| Formula | Symmetry | Case | Theory | Result |
|---|---|---|---|---|
| NbMnPd14 | P4/mmm | - | r2SCAN + SOC | niobium orbital moment m_orb for S ∥ c -0.003 Bohr magnetons |
| SrPb2O2Se | P21/m | calculated at 600 K | r2SCAN meta-GGA | lattice thermal conductivity (kL) 0.72 W/m-K; lattice thermal conductivity without isotope scattering 0.72 W/m-K; lattice thermal conductivity at a crystallite size of 100 nm 0.66 W/m-K; lattice component of thermal diffusivity 0.42 mm²/s; ρc_v 1.71 MJ/(m³ K); anharmonic phonon linewidth as a percentage of phonon frequency (weighted by heat capacity) 6.6 |
| CsZnAs | P-6m2 | (11-20) surface plane, slab thickness = 8.4 Å | vdW-DF3-opt1 | surface electron affinity (EA) 2.31 eV |
| Sc2Au8Ga | Immm | - | r2SCAN meta-GGA | scandium 3d occupation number per atom 1.9; occupied Sc 3d band centre relative to EF -2.90 eV; gold 5d occupation number per atom 9.7; occupied Au 5d band centre relative to EF -4.87 eV; gallium 4s occupation number per atom 1.4; occupied Ga 4s band centre relative to EF -7.32 eV |